DFT results

crystal  symmetry  system  functional  result
rhombohedral FeO<sub>3</sub>V  R3c  double counting: following, kelvin: 600  PBEsol+DMFT at 600 K, paramagnetic  paramagnet's largest lasting local moment along one axis by DMFT 4.7 μB
monoclinic CuGe<sub>2</sub>H<sub>4</sub>Mn<sub>2</sub>O<sub>10</sub>  P2<sub>1</sub>/c  double counting: following, kelvin: 600  PBEsol+DMFT at 600 K, paramagnetic  paramagnet's largest lasting local moment along one axis by DMFT 3.9 μB; largest instantaneous local moment along one axis by DMFT 4.00 μB
trigonal Cl<sub>2</sub>I<sub>2</sub>MnTi  P-3m1  double counting: following, kelvin: 600  PBEsol+DMFT at 600 K, paramagnetic  paramagnet's largest lasting local moment along one axis by DMFT 4.9 μB; largest instantaneous local moment along one axis by DMFT 4.91 μB
tetragonal CoLi<sub>2</sub>O<sub>4</sub>Si  I-4  double counting: following, kelvin: 600  PBEsol+DMFT at 600 K, paramagnetic  paramagnet's largest lasting local moment along one axis by DMFT 2.9 μB; largest instantaneous local moment along one axis by DMFT 2.89 μB